First-principles data

Compound  Symmetry  Functional  Ground-state direct-exciton binding energy [eV]  n at 589 nm including e–h interaction
AlNbO4  P21/c  HSE06+BSE  0.483  2.335